When As on Al's site in amorphous HfAl2O5 (mean over sites, Fermi level at the valence band's top, against black As and fcc Al) is calculated with DFT-r2SCAN (remark: the same calculation in HSE06 failed its lab check; a learned potential made the glass), the formation energy of the defect with charge +2 is 2.86 eV, the formation energy of the defect with charge +1 is 4.65 eV, the formation energy of the defect with charge 0 is 5.51 eV and the formation energy of the defect with charge -1 is 8.91 eV.